Ca₃RhZn₃ (C2/m) by r2SCAN -> width of the photon-energy range with hyperbolic dispersion 0.00 eV, average interband ε₂ between 800 and 2500 nm 33
Pd₂As in contact with 6H-SiC (0001) by r2SCAN with HSE06 band edges (remark: this method failed its lab check) -> Schottky barrier height for electrons 1.18 eV, Schottky barrier height for holes 1.73 eV